PBEsol on HSE06 bands+SOC predicts that B3 aluminum phosphide has an isotropically averaged electron mobility μe at 300 K of 525.2 cm2/V·s and an orientation-averaged mobility of holes at 300 K of 96.84 cm2/V·s. In experiments on it, the electron mobility is 80 cm²/(V s) (zincblende, 300 K, high purity).
DFT-r2SCAN gives hexagonal LiLuHg6 [P-6m2, no. 187] an average volume per atom of 22.1 Å³/atom.